DFT results

Formula & Symmetry & Method & Result \\
\hline
LiFeCr$_2$O$_7$ & C2 & r2SCAN+U & conventional cell volume 252.8 Å³; number of formula units Z 2; volume per atom 11.49 Å³ \\
ZrTaGa$_4$ & P6/mmm & PET-OMat-S (machine-learned potential) & cell volume V 102.9 Å³; number of formula units Z 1 \\
Mg$_3$ZnO$_4$ & P3m1 & BLYP & unit cell volume 101.0 Å³; number of formula units Z 1 \\
MnPd$_7$ & Fm$\bar{3}$m & r²SCAN & unit cell volume (Z = 4) 477.8 Å³ \\
CeCoGeH & P4/nmm & MACE-MPA-0 (machine-learned potential) & conventional cell volume (Z = 2) 117.7 Å³ \\
VTiGe$_2$ & Cmmm & vdW-DF-C09 & unit cell volume 120.0 Å³; number of atoms in the cell 8 \\
GaAl$_3$N$_4$ & Cm & GGA-PBEsol & cell volume 171.0 Å³; number of formula units Z 2 \\
cubic perovskite CsGeI$_3$ & - & MACE-MPA-0 (machine-learned potential) & cell volume (Z = 1) 218.7 Å³ \\
Ti$_8$Ir$_3$Cu$_5$ & P4mm & r²SCAN & unit cell volume (Z = 1) 232.2 Å³; volume per atom 14.51 Å³ \\
T2-MgAl$_2$C$_2$ & P$\bar{3}$m1 & r²SCAN & unit cell volume (Z = 1) 56.76 Å³ \\
ScPt$_2$Ni & Cmmm & r²SCAN & unit cell volume (Z = 2) 118.0 Å³ \\
Cu$_2$AgP$_2$ & P1 & r2SCAN+rVV10 & unit cell volume 1230 Å³; number of formula units Z 16; volume per atom 15.37 Å³ \\
Ca4PbGeO8 & Cmmm & SevenNet-l3i5 (machine-learned potential) & conventional cell volume (28 atoms) 386.6 Å³ \\
CsLa$_7$Al$_4$Si$_4$As$_2$Te$_2$ & R$\bar{3}$m & r2SCAN+rVV10 & cell volume V (hexagonal axes, 60 atoms) 1651 Å³; volume per atom 27.51 Å³ \\
ThAl$_3$ & Pm$\bar{3}$m & r²SCAN & unit cell volume (Z = 1) 86.28 Å³ \\
Nb$_2$N$_3$ & Pnma & r²SCAN & unit cell volume 199.8 Å³; number of formula units Z 4 \\
Ir$_4$CoAl$_5$ & P4/mmm & GGA-PBEsol & unit cell volume 129.7 Å³; number of formula units Z 1; volume per atom 12.97 Å³ \\
BaMg$_2$AgSi & Fmm2 & r²SCAN & cell volume V (20 atoms) 502.8 Å³ \\
TbGa$_2$ & P6/mmm & GGA-PBEsol & unit cell volume 60.65 Å³; number of atoms in the cell 3 \\
Lu$_5$Ru$_4$In & P4/mmm & r²SCAN & unit cell volume 195.5 Å³; number of formula units Z 1; volume per atom 19.55 Å³ \\
CrNi2Pt3 & Cmmm & r²SCAN & unit-cell volume 323.5 Å³; number of atoms in the cell 24 \\
Ga$_5$P$_2$As$_3$ & R3m & DFT-LDA & unit cell volume (hexagonal axes) 642.5 Å³; number of formula units Z 3 \\
SrPtSb & P$\bar{6}$m2 & SCAN & unit cell volume 78.93 Å³; number of atoms in the cell 3 \\
Ni$_2$ZnGe & Fm$\bar{3}$m & r²SCAN & conventional cell volume (Z = 4) 189.1 Å³; volume per atom 11.82 Å³ \\